DFT results

Within r2SCAN+rVV10, Pa-3 CuS2(100) on Fm-3m Cu(100) is found to have a work of separation of 1.72 J/m², a shortest distance across of 2.24 Å and a contact potential of 0.620 eV. Sn<sub>2</sub>Sb<sub>2</sub>Te<sub>5</sub> in P-3m1, trigonal was studied in r2SCAN+rVV10, where its shear modulus equals 17.8 GPa, its Young's modulus equals 44.9 GPa, its Poisson ratio equals 0.26, its density equals 6.33 g/cm³, its hydrostatic bulk modulus equals 29.2 GPa and its universal anisotropy index equals 1.8. Sr2InRuO6 in P21/c was studied in HSE, where its calculated least direct gap equals 2.66 eV. A dilute Ta solute in Ca2RuO4 in P21/c was studied in r²SCAN (remark: it replaces Ru; with a chemical potential of -0.4 eV for the replaced atom), where its heat of solution from its element equals -7.26 eV. Ba<sub>4</sub>B<sub>2</sub>ON<sub>4</sub> in Cmce, orthorhombic was studied in r²SCAN, where its electrons per atom (filled shells, Ba 5p) equals 5.9, its band centre from the valence band top (filled shells, Ba 5p) equals -11.72 eV, its electrons per atom (filled shells, B 2p) equals 1.6, its band centre from the valence band top (filled shells, B 2p) equals -2.72 eV, its electrons per atom (filled shells, O 2p) equals 5.4 and its band centre from the valence band top (filled shells, O 2p) equals -1.37 eV. Within HSE06+SOC, conduction electrons in Ag<sub>2</sub>CuPS<sub>4</sub> in I-4, tetragonal is found to have a Seebeck coefficient at 300 K (doping 1e+18 per cm³) of -312 μV/K, a Seebeck coefficient at 300 K (doping 1e+19 per cm³) of -136 μV/K and a Seebeck coefficient at 300 K (doping 1e+20 per cm³) of -37 μV/K. Within GGA-PBEsol, ordered Sr<sub>0.5</sub>Ca<sub>0.5</sub>O in P-4m2, tetragonal is found to have a highest zone-centre vibration of the computed cell of 436.3 cm⁻¹ and an energy of mixing from CaO and SrO in the F-43m structure of 12.77 meV/atom. ScSeF in C2/m (+2.25% biaxial strain in the (001) plane) was studied in rVV10, where its energy relative to the unstrained cell equals 6.494 meV/atom and its mean in-plane stress, positive in tension equals 2.510 GPa. Within HSE, CuIrS<sub>2</sub> in C2/m, monoclinic is found to have a lattice constant a of 12.42 Å, a lattice constant b of 3.566 Å, a lattice constant c of 6.278 Å, a density of 7.874 g/cm³, a mean distance to the nearest neighbour of 2.276 Å and a β of the conventional cell of 103.9 °. HfCu<sub>3</sub>Si<sub>2</sub> in C2/m, monoclinic was studied in r²SCAN, where its absorption of a small sphere in water (400 to 700 nm) equals 13 μm²/μm³ and its absorption of a small sphere in water (700 to 1350 nm) equals 6.0 μm²/μm³. Within r²SCAN, amorphous Ti<sub>20.1</sub>La<sub>7.6</sub>Ge<sub>6.9</sub>O<sub>65.4</sub> (remark: a learned potential made the glass) is found to have a static dielectric constant of 21.701. A (110) film of Ti4IrCu (about 8 Å thick) was studied in HSE, where its density of states within about 0.2 eV of the Fermi level equals 0.543 states/eV per atom.